Computed values

Within r2SCAN+rVV10 shifted to the HSE06 gap, C5H10N2S5 (P-1) is found to have a n_∞ of 1.95, an ε_inf of 3.79, a n(589 nm) of 2.01, a long-wavelength birefringence of 0.466, a birefringence Δn at 589 nm of 0.539 and a constringence of 19.

CoOs(NH3)6(SCN)6 (P-1) was studied in r2SCAN+rVV10, where its m_e* (DOS) equals 8.7 m_e, its effective density of states in the conduction band at 300 K equals 6.4e+20 per cm³, its gap to the next-higher conduction band in the same spin channel equals 1.66 eV, its separation between the spin-up and spin-down conduction band minima equals 1.68 eV, its hole effective mass equals 41 m_e and its valence-band density-of-states effective mass equals 9.5 m_e.